Simulation summary

amorphous Hf$_{0.7}$Y$_{0.3}$O$_{1.85}$; r²SCAN+rVV10 (remark: a learned potential made the glass); harmonic heat capacity (500 K) 0.353 J/(g K); harmonic heat capacity (600 K) 0.364 J/(g K)
B$_{12}$Ga$_{3}$IK$_{3}$S$_{12}$Sm (P6$_{3}$22), geometry optimized with r2SCAN; G0W0@r²SCAN (remark: 4f levels left out); calculated least direct gap 4.27 eV; vs experimental value: optical gap = 2.35 eV (diffuse reflectance)
C6H2N6O2 (P21/c); HSE06; calculated band gap 3.98 eV
Ba$_{2}$F$_{8}$Pb (Cm); r²SCAN; energy above hull 45 meV/atom; cohesive energy 4.55 eV/atom; density 6.13 g/cm³; formation energy with spin-orbit coupling -3.260 eV/atom
Ni5Al3 (Cmmm); LDA; density of states within about 0.2 eV of the Fermi level 0.472 states/eV per atom
Ca3Al2N4 (C2/c), O on N's site, site 8f at 0.16 0.07 0.58; HSE06; transition level above valence band (+1/0) 3.69 eV; transition level below conduction band (+1/0) 0.06 eV
ordered Cs$_{3}$AgBr$_{1.5}$Cl$_{0.5}$ (C2/m); r²SCAN+rVV10; mean electron mass 0.66 m_e
PdYZn (C2/m); r²SCAN; energy of formation -0.72 eV/atom